DFT results

Crystal, Space group, System, Theory, Result, measured
lithium zirconium nickel nitride LiZr3Ni2N, Fd-3m, -, GGA-PBEsol, compression modulus 147 GPa, -
Sc-Rh-Al compound Sc3Rh4Al, R-3m, (01-18) face, r²SCAN, surface energy per unit area 1.83 J/m², -
Cu-Ag compound Cu7Ag, C2/m, -, r²SCAN, elastic tensor component C44 34.8 GPa; elastic tensor component C55 71.4 GPa; elastic tensor component C66 80.4 GPa; elastic tensor component C15 -29.6 GPa; elastic tensor component C25 10.2 GPa; elastic tensor component C35 19.1 GPa, -
barium palladium germanide BaPdGe2, Cmcm, -, r²SCAN, density of states at the Fermi level 0.57 per eV per atom, -
barium molybdenum oxide BaMoO4, I4_1/amd, -, DD-PBE0, calculated lowest direct band-gap energy E_dir 6.973 eV, "BaMoO4 (scheelite, I41/a): optical gap = 4.5 eV (powder, ball-milled 5 h at 500 rpm, crystallite size 24 nm, UV-Vis absorption)"
C22H20N2O18U2, P-1, -, r2SCAN+rVV10, E_hull 169 meV per atom; E_coh 5.35 eV atom⁻¹; density 2.83 g/cm3; formation enthalpy with spin-orbit coupling -0.835 eV atom⁻¹, -
niobium tungsten carbide Nb3WC4, R-3m, "(11-20) face, t_film = 7.8 Å", r²SCAN, N(E) within ~0.2 eV of E_F 0.472 states/eV per atom, -
manganese sulfide Mn5S6, P-31c, -, r²SCAN, average Bader charge of Mn 1.30 e; average Bader charge of S -1.08 e, -